crystal	space group	system	functional	remark	result
Sc2Y2GaP5	R-3m, rhombohedral	-	HLE17	-	density of states N(E) averaged over approximately EF ± 0.2 eV 0.110 states/eV per atom
Ni3Sn-type Ti3In	-	-	r2SCAN+SOC	-	density of states N(E) averaged over approximately EF ± 0.2 eV 0.874 states/eV per atom
AlPd2	I4/mmm, tetragonal	using the AlAu2 cell parameters	DFT (PBEsol)	-	density of states N(E) averaged over approximately EF ± 0.2 eV 0.441 states/eV per atom; average vF 6.970 10⁵ m/s
AgAuCuSn	-	(010) film, about 9 Å thick (on the ordered crystal's own axes), with In for the outermost Ag	HSE06 hybrid DFT	-	density of states N(E) averaged over approximately EF ± 0.2 eV 0.327 states/eV per atom
W2IrNi	P4/mmm, tetragonal	-	r2SCAN meta-GGA	-	density of states N(E) averaged over approximately EF ± 0.2 eV 0.544 states/eV per atom; average vF 4.758 10⁵ m/s; Drude ħω_p (rms average over x, y and z) 5.836 eV; Drude ħω_p (ab-plane component) 6.408 eV; ωp ∥ c 4.477 eV; ρ0λ averaged over transport directions 10.12 10⁻¹⁶ Ω m²
CoIr2Si6	P-3m1, trigonal	-	SCAN	-	density of states N(E) averaged over approximately EF ± 0.2 eV 0.317 states/eV per atom
CmPt2	Fd-3m	at 3 GPa	N12	-	density of states N(E) averaged over approximately EF ± 0.2 eV 0.549 states/eV per atom; spin polarisation of the electronic states near the Fermi level -23.31 %; maximum local spin moment 6.624 Bohr magnetons
V2Ga3	C2/m, monoclinic	using the V2Al3 cell parameters	HSE12	-	density of states N(E) averaged over approximately EF ± 0.2 eV 0.212 states/eV per atom
Co2Ag	P-3m1, trigonal	(10-11)-oriented surface, 4.5 Å thin film	r2SCAN meta-GGA	-	density of states N(E) averaged over approximately EF ± 0.2 eV 0.663 states/eV per atom; spin polarisation of the electronic states near the Fermi level -60.58 %; maximum local spin moment 2.071 Bohr magnetons
TiCuZnGa	Pmmm, orthorhombic	using the TiAuZnGa cell parameters	MS-B86bl	-	density of states N(E) averaged over approximately EF ± 0.2 eV 0.740 states/eV per atom; average vF 3.684 10⁵ m/s
Ca2Al3	Fdd2, orthorhombic	-	vdW-DF3-opt2	-	density of states N(E) averaged over approximately EF ± 0.2 eV 0.494 states/eV per atom
Ni4SnSb	P4mm, tetragonal	shear strain of +3% between the [001] and [110] directions	MS-PBEl	-	density of states N(E) averaged over approximately EF ± 0.2 eV 0.679 states/eV per atom
CoAu2In2	P-3m1, trigonal	-	DFT-LDA	-	density of states N(E) averaged over approximately EF ± 0.2 eV 1.262 states/eV per atom; spin polarisation of the electronic states near the Fermi level -75.77 %; maximum local spin moment 1.579 Bohr magnetons
Si2CGe	Pmc2_1, orthorhombic	-	r2SCAN-L	-	density of states N(E) averaged over approximately EF ± 0.2 eV 0.063 states/eV per atom
Hf4TaN4	I4/m	(100) surface, 14.0 Å film	HSE06 hybrid DFT	-	density of states N(E) averaged over approximately EF ± 0.2 eV 0.263 states/eV per atom
ZrVLi	P4/nmm, tetragonal	under 2.5 GPa pressure	SG4	-	density of states N(E) averaged over approximately EF ± 0.2 eV 0.843 states/eV per atom
D022 VNi3	I4/mmm, tetragonal	-	DFT (PBEsol)	-	density of states N(E) averaged over approximately EF ± 0.2 eV 0.661 states/eV per atom; average vF 2.734 10⁵ m/s; Drude ħω_p (rms average over x, y and z) 3.862 eV; Drude ħω_p (ab-plane component) 3.870 eV; ωp ∥ c 3.848 eV; ρ0λ averaged over transport directions 11.74 10⁻¹⁶ Ω m²
Cu2ZrBi2	P-3m1, trigonal	-	WC	-	density of states N(E) averaged over approximately EF ± 0.2 eV 0.409 states/eV per atom
NiTlSe	C2/m	-	r2SCAN meta-GGA	-	density of states N(E) averaged over approximately EF ± 0.2 eV 0.280 states/eV per atom
CrB3	R-3m, rhombohedral	using the WB3 cell parameters	DFT-LDA	doubtful: the average over energy may be far from the value at the Fermi level itself, and can even change the other way	density of states N(E) averaged over approximately EF ± 0.2 eV 0.393 states/eV per atom
SnAsO4	I-4m2, tetragonal	-	DFT-LDA	-	density of states N(E) averaged over approximately EF ± 0.2 eV 0.146 states/eV per atom
V4CN	P-3m1, trigonal	using the Ta4CN cell parameters	HSE06 hybrid DFT	-	density of states N(E) averaged over approximately EF ± 0.2 eV 0.590 states/eV per atom
Au4InSb3	Cmmm, orthorhombic	under biaxial strain of +1.5% in the (010) plane, other dimensions fixed	BEEF-vdW	-	density of states N(E) averaged over approximately EF ± 0.2 eV 0.508 states/eV per atom; energy difference ΔE with respect to the unstrained lattice 4.860 meV/atom; mean biaxial stress (tension positive) 2.021 GPa
Pd2CuGa	P4/mmm	-	DFT (PBEsol)	-	density of states N(E) averaged over approximately EF ± 0.2 eV 0.184 states/eV per atom; average vF 6.254 10⁵ m/s; Hill shear modulus 70.04 GPa; aggregate Young's modulus Y (VRH) 186.1 GPa; elastic stiffness constant C11 259.5 GPa; elastic stiffness constant C12 130.4 GPa